Simulation summary

Task: estimate the r²SCAN+U result for Ni₄Cu₃LaO₁₂ in Im3̄, no. 204.
Answer: computed energy gap for the semiconducting spin direction 1.42 eV

Task: estimate the r²SCAN+U result for Ba4La2Cu2O9 in P-4n2.
Answer: electric field gradient (EFG) V_zz at barium nuclei -13.4 ×10²¹ V/m², electric field gradient asymmetry η at the barium nucleus 0.72, abs(C_Q) for Ba 76.4 MHz, highest Ba NQR frequency 41.3 MHz, electric field gradient (EFG) V_zz at lanthanum nuclei -6.63 ×10²¹ V/m² and electric field gradient asymmetry η at the lanthanum nucleus 0.11

Task: estimate the r²SCAN+U+rVV10 and HSE06 result for W₂Cs₃Cl₉ in P6₃/mmc, no. 194.
Answer: static dielectric constant ε_0 5.3

Q: What does r2SCAN give for YbPtSi in Pnma?
A: The volume-normalized absorption cross section of a small nanosphere in water (400–700 nm) is 21 μm²/μm³ and the volume-normalized absorption cross section of a small nanosphere in water (700–1350 nm) is 6.6 μm²/μm³.

Q: What does rMS-RPBEl give for tin incorporated on the gallium sublattice (Sn(Ga)) in Al₂GaCa₂ in C2/m, no. 12 (on 1 of 6 sublattice sites)?
A: The average DOS within approximately ±0.4 eV of the Fermi level is 0.407 states/eV per atom.

Q: What does r2SCAN give for MgS in R3m, no. 160?
A: The phonon free energy at 50 K is 46 meV/atom, the phonon free energy at 100 K is 44 meV/atom, the phonon free energy at 200 K is 31 meV/atom, the phonon free energy at 298 K is 10 meV/atom, the phonon free energy at 600 K is -97 meV/atom and the phonon free energy at 1000 K is -297 meV/atom.

Q: What does r2SCAN give for Ga₈Cu₃Mo₂ in I4̄3d, no. 220?
A: The N(E_F) is 0.27 per eV per atom.

Task: estimate the r2SCAN result for NbNa₃S₄ in Fdd2, no. 43.
Answer: c-axis hole effective mass 7.4 m_e, b-axis hole effective mass 14 m_e and m_h* along a 27 m_e

Q: What does r²SCAN+U give for TiCoBi₂O₆ in R3, no. 146?
A: The electric field gradient (EFG) V_zz at cobalt nuclei is 9.55 ×10²¹ V/m², the electric field gradient asymmetry η at the cobalt nucleus is 0.00, the abs(C_Q) for Co is 97.0 MHz, the highest Co NQR frequency is 20.8 MHz, the electric field gradient (EFG) V_zz at titanium nuclei is 2.64 ×10²¹ V/m² and the electric field gradient asymmetry η at the titanium nucleus is 0.00.

Task: estimate the r2SCAN result for Sr5SnGe2 in I4/mcm.
Answer: colour parameter L* 74, CIE a* -2, yellowness (b*) -4 and chroma in the CIE L*a*b* colour space 5

Task: estimate the r²SCAN+rVV10 result for the Cd(0001)/MoB(110) interface.
Answer: work of separation W_sep 1.96 J/m^2, min(W_sep, 2γ_metal) 0.92 J/m^2, contact angle 0 ° and interface distance d_int 2.02 Å

Q: What does HSEsol give for the ZnLi₄N₂ (112̄0) surface in R3̄m, no. 166 (t_film = 9.0 Å)?
A: The surface ionisation energy is 4.52 eV.

Task: estimate the rVV10 result for Sn₄VS₆Se₄ in P3m1, no. 156 (remark: without LO-TO splitting).
Answer: highest-frequency Γ mode without LO–TO splitting 327 cm^-1

Q: What does r²SCAN+D3(BJ) give for As4S5 in P21 (on the lattice of P4S5)?
A: The lowest optical phonon frequency at Γ (imaginary shown as negative) is 32.71 cm^-1.

Q: What does r²SCAN+rVV10 give for OsOF₃ in Cmcm, no. 63?
A: The d_NN(Os–O) is 1.80 Å and the d_NN(Os–F) is 1.89 Å.

Q: What does r2SCAN give for AlZnGeN₃ in R3̄m, no. 166?
A: The computed lowest direct bandgap is 0.95 eV.

Q: What does r²SCAN+rVV10 give for SnInAgSe₄ in Imma, no. 74?
A: The electric field gradient (EFG) V_zz at tin nuclei is -3.53 ×10²¹ V/m² and the electric field gradient asymmetry η at the tin nucleus is 0.42.

Task: estimate the r²SCAN+rVV10 result for Sb-121 Mossbauer data on AgSrSb in P6₃/mmc, no. 194.
Answer: isomer shift (IS) at the Sb site relative to InSb 1.71 mm/s, eQV_zz(Sb) 5.53 mm/s, electric field gradient (EFG) V_zz at antimony nuclei -12.6 ×10²¹ V/m² and electric field gradient asymmetry η at the antimony nucleus 0.00

Task: estimate the r2SCAN result for ZnNiMg₂Ba in P4/mmm, no. 123.
Answer: N(E_F) 0.49 per eV per atom

Q: What does r2SCAN give for Au₃CuBa₂As₄ in P4̄m2, no. 115?
A: The cell volume per atom is 22.6 Å³/atom.

Task: estimate the r²SCAN + SOC result for positive charge carriers (holes) in HgC₄N₂H₄Cl₂ in C2/m, no. 12.
Answer: Seebeck coefficient α for a doping density of 1e+18/cm³ at 300 K 620 μV/K, Seebeck coefficient α for a doping density of 1e+19/cm³ at 300 K 424 μV/K, Seebeck coefficient α for a doping density of 1e+20/cm³ at 300 K 239 μV/K and Seebeck coefficient α for a doping density of 1e+21/cm³ at 300 K 100 μV/K

Task: estimate the MACE-MPA-0 (machine-learned potential) result for Pb2ScTaO6 in P4/mmm.
Answer: lowest optical phonon frequency at Γ (imaginary shown as negative) -142.2 cm^-1

Task: estimate the HSE06 result for the Ba₃B₂N₄ (011) surface in P2₁2₁2₁, no. 19 (Ba termination above N, from the bulk band edges).
Answer: surface EA -0.77 eV

Task: estimate the LDA result for SbTe₅ in P2/m, no. 10 ((001) in-plane biaxial strain of +1%).
Answer: lowest optical phonon frequency at Γ (imaginary shown as negative) 21.61 cm^-1

Task: estimate the r²SCAN+rVV10 result for cubic HfN(100) covered by hexagonal AuSn(101̄1).
Answer: work of separation W_sep 2.08 J/m^2, shortest nearest-neighbour distance across the interface 2.41 Å and contact potential V_c 2.46 eV

Q: What does r2SCAN give for InNi₆Cr in P4/mmm, no. 123?
A: The average Bader volume of Cr is 9.7 Å³, the average Bader volume of Ni is 11.7 Å³ and the average Bader volume of In is 14.0 Å³.

Q: What does r²SCAN+rVV10 give for MgCd4Te5 in I-4m2 (at 300 K)?
A: The phonon thermal conductivity is 3.5 W/(m K), the isotopically pure lattice thermal conductivity is 3.5 W/(m K), the κ_L at 100 nm grain size is 1.8 W/(m K), the phonon thermal diffusivity D_ph is 3.0 mm²/s, the isochoric heat capacity Cv is 1.17 MJ/(m³ K) and the heat-capacity-weighted relative anharmonic linewidth (% of phonon frequency) is 2.1.

Task: estimate the r2SCAN result for AuPtNi₂Sc₄ in R3̄m, no. 166.
Answer: reflectivity at 450 nm 31 %, reflectivity at 550 nm 38 %, reflectivity at 633 nm 43 % and reflectivity at 650 nm 45 %

Task: estimate the r2SCAN result for Pd₂Ni₂V₃As₄ in Pm, no. 6.
Answer: cell volume per atom 15.2 Å³/atom

Q: What does r²SCAN+rVV10 with HSE06 band edges give for sulfur incorporated on the oxygen sublattice (S(O)) in C₆H₅K₂NaO₇ in P1̄, no. 2 (2i, frac. coords. 0.41 0.09 0.2, atomic μ fixed by the host's decomposition phases) (remark: further charges may be stable)?
A: The defect formation energy at the valence band maximum (q = 0) is 1.08 eV.

Task: estimate the PBEsol+DMFT result for Fe₂Hf in Fd3̄m, no. 227 (at the lattice parameters of HfMo₂).
Answer: max. long-lived d moment (PM state) 1.676 μ_B, largest instantaneous d-shell moment m_inst 2.372 μ_B and effective mass enhancement 3.591

Q: What does GFN1-xTB (tight binding) give for Al₂GaBAs₄ in R3m, no. 160?
A: The lowest optical phonon frequency at Γ (imaginary shown as negative) is 29.10 cm^-1.